First-principles data

Q: What does DFT (r2SCAN) give for ordered CaIn1.5Ga0.5Te4 (Pm, no. 6)?
A: The unit cell volume is 478.4 Å³, the number of atoms in the cell is 14 and the volume per atom is 34.17 Å³.

Q: What does DFT (LDA) give for YAgSe2 (P2/m, no. 10)?
A: The unit cell volume (Z = 2) is 194.2 Å³ and the volume per atom is 24.27 Å³.

Task: estimate the HSE06+D3 result for CuHgSeBr (Pmma, no. 51).
Answer: unit cell volume (Z = 4) 399.2 Å³ and volume per atom 24.95 Å³

Q: What does HSE12 give for W3Zn2CdGe6 (Fmmm)?
A: The unit cell volume is 762.6 Å³ and the number of atoms in the cell is 48.

Q: What does DFT (r2SCAN) give for ordered In0.25Ga0.75As0.25Sb0.75 (Pm, no. 6)?
A: The unit cell volume (8 atoms) is 230.7 Å³ and the volume per atom is 28.84 Å³.

Q: What does DFT (r2SCAN) give for ScLiSSe (R3m, no. 160)?
A: The unit cell volume (hexagonal axes) is 255.2 Å³, the number of formula units Z is 3 and the volume per atom is 21.26 Å³.

Q: What does DFT (r2SCAN) give for Pm2TbYN4 (P2/m)?
A: The unit cell volume (8 atoms) is 125.7 Å³ and the volume per atom is 15.71 Å³.

Task: estimate the r2SCAN+rVV10 result for ScZnIn (F-43m).
Answer: unit cell volume (Z = 4) 253.3 Å³

Q: What does r2SCAN+rVV10 give for MgZn2Sn5O8 (Pmm2, no. 25)?
A: The unit cell volume is 263.2 Å³ and the number of atoms in the cell is 16.

Task: estimate the DFT-PBEsol result for ZrIr3 (P63/mmc, no. 194).
Answer: unit cell volume (Z = 2) 122.5 Å³

Task: estimate the r2SCAN+SOC result for Ca2CuZn3 (R-3m, no. 166).
Answer: unit cell volume (hexagonal axes, 18 atoms) 340.7 Å³

Task: estimate the r2SCAN+rVV10 result for TaO2(ClO2) (C2, no. 5).
Answer: unit cell volume 352.6 Å³ and number of formula units Z 4

Task: estimate the SevenNet-0 (machine-learned potential) result for Si6Ge2CSn3 (Cm, no. 8) (remark: doubtful: it relaxed to a cell whose proportions differ from the given one's by over 8%).
Answer: unit cell volume (Z = 2) 528.0 Å³ and volume per atom 22.00 Å³

Q: What does TM give for CsRb2Ag3AsP (R3m, no. 160)?
A: The unit cell volume (hexagonal axes, 24 atoms) is 688.3 Å³.

Task: estimate the PET-OMAD-S (machine-learned potential) result for fcc La (Fm-3m).
Answer: unit cell volume 135.0 Å³ and number of atoms in the cell 4

Task: estimate the r2SCAN+D3(BJ)-ATM result for Cd5S2SeTe2 (R3m, no. 160).
Answer: unit cell volume (hexagonal axes) 882.4 Å³ and number of formula units Z 3

Task: estimate the DFT (r2SCAN) result for Mg3Zn4S5Se2 (R3m).
Answer: unit cell volume (hexagonal axes) 914.9 Å³ and number of atoms in the cell 42

Q: What does DFT (r2SCAN) give for YMnAl (Imma, no. 74)?
A: The unit cell volume (12 atoms) is 241.8 Å³.

Task: estimate the DFT (r2SCAN) result for Ag2InGe (Pmma).
Answer: unit cell volume 1603 Å³ and number of atoms in the cell 80

Q: What does DFT (r2SCAN) give for delafossite AuAlO2 (R-3m, no. 166)?
A: The unit cell volume (hexagonal axes) is 133.5 Å³ and the number of formula units Z is 3.

Task: estimate the DFT-PBEsol result for lanthanum silver oxysulfide (P3m1, no. 156).
Answer: unit cell volume (4 atoms) 85.51 Å³

Task: estimate the DFT (r2SCAN) result for LuCrC2 (P63/mmc).
Answer: unit cell volume (Z = 2) 89.92 Å³

Task: estimate the DFT (r2SCAN) result for Hf5Os6Ga2 (I4/mmm, no. 139).
Answer: unit cell volume 426.4 Å³ and number of formula units Z 2

Q: What does r2SCAN+rVV10 give for ordered NaTa0.5Nb0.5O2 (Pmma, no. 51)?
A: The unit cell volume is 172.2 Å³ and the number of atoms in the cell is 16.

Q: What does SevenNet-l3i5 (machine-learned potential) give for NaLiTe2 (P63/mmc, no. 194)?
A: The unit cell volume is 228.8 Å³ and the number of formula units Z is 2.

Task: estimate the PET-OMat-S (machine-learned potential) result for Au2GeSSe2 (Cmc21, no. 36) (remark: doubtful: it relaxed to a cell whose proportions differ from the given one's by over 8%).
Answer: unit cell volume (24 atoms) 743.7 Å³

Q: What does DFT-PBEsol give for Al10InGaN12 (C2/m, no. 12)?
A: The unit cell volume is 420.9 Å³ and the number of atoms in the cell is 48.

Q: What does LAK give for AgCuSb (F-43m)?
A: The unit cell volume is 252.9 Å³ and the number of atoms in the cell is 12.

Q: What does DFT-PBEsol give for RbNa2Au3BiSb (R3m, no. 160)?
A: The unit cell volume (hexagonal axes, 24 atoms) is 643.8 Å³.

Q: What does HISS give for Be2Ta (P6/mmm, no. 191)?
A: The unit cell volume is 33.70 Å³, the number of formula units Z is 1 and the volume per atom is 11.23 Å³.

Task: estimate the DFT (r2SCAN) result for monoclinic V6C5 (C2/m, no. 12).
Answer: unit cell volume 213.2 Å³ and number of formula units Z 2

Q: What does non-SCC DFTB (tight binding) give for willemite-II silicon nitride (I-43d, no. 220)?
A: The unit cell volume is 266.3 Å³, the number of formula units Z is 4 and the volume per atom is 9.511 Å³.